Simulation summary

r2SCAN gives BaMg₄Ag₂ (R3̄m) a ΔH_f of -0.1 eV/atom.